First-principles data

At the r²SCAN+rVV10 level, hexagonal La$_3$MgBi$_5$ intermetallic [P6$_3$/mcm, hexagonal] shows a net moment of 0.00 μB per atom.
At the AM05 level, rhombohedral scandium gallium oxide (ScGa$_3$O$_6$) [R3, rhombohedral] shows a hole mass (harmonic mean over directions) of 1.937 m_e and an energy of mixing from Sc2O3 and Ga2O3 in the R-3c structure of 24.90 meV/atom.
At the DFT (r2SCAN) level, rhombohedral titanium tin nitride (Ti$_2$SnN) [R$\bar{3}$m, rhombohedral] shows a volume of 14.7 Å³ per atom.
At the DFT (r2SCAN) level, tetragonal Li$_4$Mn$_2$P$_2$S [P4/nmm, tetragonal] shows a net moment of 0.00 μB per atom.
At the DFT (r2SCAN) level, Be2SiS4 [I-42m] shows a theoretical least direct gap of 3.29 eV.
At the DFT (r2SCAN) level, Os2TiAl [Fm-3m] shows a volume of 14.1 Å³ per atom.
According to DFT (r2SCAN), monoclinic Cu$_3$(OH)$_2$F$_4$ [P2$_1$/c, monoclinic] has a largest atomic moment of 0.71 μB, a magnetisation of 0.00 T and a lead of parallel spins over the best other order of -21 meV per magnetic atom.
According to DFT (PBEsol), hexagonal Yb$_3$AuHg$_2$Cd$_3$ intermetallic [P$\bar{6}$2m, hexagonal] has a mean linear thermal expansion at 300 K in the full quasi-harmonic approximation by PBEsol of 21.8 10⁻⁶/K and a share of the other modes' expansion at 300 K that stiffening modes cancel, by PBEsol of 2 %.
According to PBEsol with the coupling to phonons, LuScAl2 [Fm-3m] has a Sommerfeld coefficient γ of 4.20 mJ/(mol K²).
At the r²SCAN+rVV10 level, orthorhombic rubidium gold phosphide (RbAuP) [Cmce, orthorhombic] shows a density of 6.28 g/cm³, an energy above competing phases of -29 meV/atom and a cohesive energy of 3.27 eV/atom.
According to DFT (r2SCAN), orthorhombic LaThAu$_2$ intermetallic [Amm2, orthorhombic] has a volume of 27.1 Å³ per atom.
According to PET-MAD-S 1.6 (machine-learned potential), orthorhombic zirconium tantalum carbide (ZrTa$_3$C$_4$) [Pmmm, orthorhombic] has a volume of 11.6 Å³ per atom.